First-principles data

Within hybrid DFT (HSE06), orthorhombic AgCuS in Cmcm is found to have an electronic permittivity of 7.14, a lowest optical vibration at Γ of 35 cm⁻¹ and a highest vibration at Γ, with the longitudinal shift of 329 cm⁻¹.
NaSr4B3N6 in Im-3m was studied in DFT (r2SCAN), where its electronic permittivity equals 3.82, its lowest optical vibration equals 79 cm⁻¹, its highest vibration at Γ, with the longitudinal shift equals 1746 cm⁻¹ and its polar coupling factor 1/ε∞ − 1/ε0 equals 0.179.
tetragonal CsLu(CO<sub>3</sub>)<sub>2</sub> in P-4m2 was studied in hybrid DFT (HSE06), where its electronic permittivity equals 2.21, its lowest optical vibration at Γ equals 38 cm⁻¹ and its highest vibration at Γ, with the longitudinal shift equals 1638 cm⁻¹.
PbFCl-type CaBrF in P4/nmm was studied in DFT (r2SCAN), where its electronic permittivity equals 3.10.
Within PBEsol+U, orthorhombic Al<sub>2</sub>VO<sub>3</sub>(OH)<sub>3</sub> in P2<sub>1</sub>2<sub>1</sub>2<sub>1</sub> is found to have an electronic permittivity of 3.89, a lowest optical vibration at Γ of 98 cm⁻¹ and a highest vibration at Γ, with the longitudinal shift of 2524 cm⁻¹.
Within DFT (r2SCAN), cubic antiperovskite Sr<sub>3</sub>BiN is found to have an electronic permittivity of 9.26.
Within DFT (r2SCAN), marcasite-type RuP<sub>2</sub> is found to have an electronic permittivity of 17.41, a lowest optical vibration of 198 cm⁻¹, a highest vibration at Γ, with the longitudinal shift of 507 cm⁻¹, a largest principal refractive index of 4.36 and a mean Born charge of Ru of -5.84 e.
Within DFT (r2SCAN), orthorhombic Cu<sub>3</sub>In<sub>7</sub>Sn<sub>2</sub>S<sub>16</sub> in Pmm2 is found to have an electronic permittivity of 8.49, a lowest optical vibration of 53 cm⁻¹, a highest vibration at Γ, with the longitudinal shift of 366 cm⁻¹, a largest principal refractive index of 2.95 and a mean Born charge of In of 3.40 e.
triclinic Bi<sub>2</sub>TaSbO<sub>8</sub> in P-1 was studied in hybrid DFT (HSE06), where its electronic permittivity equals 4.78, its lowest optical vibration at Γ equals 65 cm⁻¹ and its highest vibration at Γ, with the longitudinal shift equals 870 cm⁻¹.
Within DFT (r2SCAN), orthorhombic Rb<sub>2</sub>PtTe<sub>2</sub> in Immm is found to have an electronic permittivity of 6.17.
Sc3IF8 in P4/mmm was studied in DFT (r2SCAN), where its electronic permittivity equals 2.55, its lowest optical vibration equals 33 cm⁻¹, its highest vibration at Γ, with the longitudinal shift equals 657 cm⁻¹, its largest principal refractive index equals 1.66 and its largest principal Born charge of Sc equals 5.08 e.
Within DFT (r2SCAN), monoclinic Ge(SeO<sub>3</sub>)<sub>2</sub> in P2<sub>1</sub>/c is found to have an electronic permittivity of 3.33, a lowest optical vibration at Γ of 79 cm⁻¹ and a highest vibration at Γ, with the longitudinal shift of 856 cm⁻¹.